Computed values

SrCaMg4O6 in C2/m, biaxially strained by +1.5% in the (001) plane; hybrid DFT (HSE06); volume: 12.1 Å³/atom